Si6O5(PO4)5 (P1, no. 1) was studied in DFT (r2SCAN), where its cell volume V (36 atoms) equals 439.9 Å³. Within r²SCAN+rVV10, Ag3SF (P1) is found to have a cell volume V (Z = 4) of 326.4 Å³. Within DFT (r2SCAN), Pd4Au3 (Immm, no. 71) is found to have a cell volume V (14 atoms) of 224.0 Å³ and a volume per atom of 16.00 Å³. Within DFT (r2SCAN), Ti5AlGe2 (Cmcm) is found to have a cell volume V (32 atoms) of 522.2 Å³. rock-salt HfC (Fm-3m) was studied in DFT (LDA), where its cell volume V equals 95.97 Å³ and its number of formula units Z equals 4. Within rSCAN, ScIn2AlN4 (Pm, no. 6) is found to have a cell volume V of 110.8 Å³ and a number of formula units Z of 1. AlGa4NP4 (P1, no. 1) was studied in GFN1-xTB (tight binding), where its cell volume V equals 201.1 Å³ and its number of formula units Z equals 1. CaGa2Ge2 (P-3m1) was studied in DFT (r2SCAN), where its cell volume V (5 atoms) equals 108.2 Å³. strontium aluminum tantalate (P4/mmm, no. 123) was studied in DFT (r2SCAN), where its cell volume V equals 120.8 Å³ and its number of atoms in the cell equals 10. Ag2ScInS4 (I-4, no. 82) was studied in SCAN0, where its cell volume V (Z = 2) equals 387.3 Å³ and its volume per atom equals 24.21 Å³. Within DFT-PBEsol, BNT (I-42m, no. 121) is found to have a cell volume V (Z = 2) of 226.1 Å³ and a volume per atom of 11.31 Å³. Within r²SCAN+D3(BJ), AgS2 (Fmmm) is found to have a cell volume V (Z = 8) of 494.8 Å³. LiZrPdIn (F-43m, no. 216) was studied in DFT (r2SCAN), where its cell volume V (Z = 4) equals 276.0 Å³ and its volume per atom equals 17.25 Å³. KReF6 (Fm-3m) was studied in DFT-PBEsol, where its cell volume V (32 atoms) equals 739.6 Å³. RhAlBr6 (C2, no. 5) was studied in DFT (LDA), where its cell volume V equals 394.5 Å³ and its number of atoms in the cell equals 16. ScMg3Zn4 (P4/mmm, no. 123) was studied in DFT (r2SCAN), where its cell volume V equals 140.0 Å³ and its number of atoms in the cell equals 8.